Simulation summary

[PET-OMAD-S (machine-learned potential)] ordered Sc0.5Ga0.5N (space group #166), +2% biaxial strain in the (0001) plane: average volume per atom = 10.6 Å³/atom